Simulation summary

Task: estimate the r2SCAN result for antiperovskite Mn3AgN.
Answer: total spin moment 10.96 μB per formula unit

Task: estimate the r2SCAN result for NbRe (No. 221).
Answer: net moment 0.00 μB per formula unit

Q: What does r2SCAN give for Na2LiCeF8 (No. 10)?
A: The total spin moment is 0.00 μB per formula unit.

Q: What does PBEsol give for ScRh2Pb (No. 225)?
A: The total spin moment is 0.00 μB/formula unit.

Q: What does SCAN give for layered LiVO2 (R-3m) (remark: in its own antiferromagnetic order)?
A: The total spin moment is 0.00 μB/formula unit.

Q: What does HSE06+D3 give for Ca(OH)Cl (P63mc)?
A: The net moment per formula unit is 0.00 μB.

Q: What does PBEsol+SOC give for GdCuIn (No. 189)?
A: The total magnetic moment is 7.14 μB per formula unit.

Q: What does PBEsol give for Co2Ti4N3 (No. 123)?
A: The magnetic moment is 0.00 μB per formula unit.